| Formula | Symmetry | Theory | r²SCAN energy gap with spin-orbit interaction [eV] |
|---|---|---|---|
| Y4N2Te3 | No. 12 | r2SCAN + SOC | 0.75 |
| Rb5InBr6 | No. 12 | r2SCAN + SOC | 3.90 |